First-principles data

compound; space group; method; result
VHf3N4; Pmmm; MACE-MPA-0 (machine-learned potential); "unit cell volume 89.06 Å³; number of formula units Z 1; volume per atom 11.13 Å³"
Cr2ScK4F12; I4_1md; r²SCAN; "conventional cell volume 1133 Å³; number of atoms in the cell 76"
ZnCdHg2S4; I-42m; r²SCAN; "unit cell volume 385.1 Å³; number of formula units Z 2; volume per atom 24.07 Å³"
Ca5Sb3Cl; P6_3/mcm; r²SCAN; "unit cell volume 506.3 Å³; number of atoms in the cell 18"
Al2Fe3Si4; Cmcm; r²SCAN; "unit-cell volume (36 atoms) 438.5 Å³; volume per atom 12.18 Å³"
VAl3O4Cl4; Fmm2; HSE06+D3(BJ); "unit cell volume 712.1 Å³; number of atoms in the cell 48; volume per atom 14.83 Å³"
Sn2MgSb2; R-3m; HSE06; unit cell volume (hexagonal axes, Z = 3) 424.5 Å³
Y3LaO4F4; I4mm; PBEsol; "volume of the unit cell 330.4 Å³; number of formula units Z 2"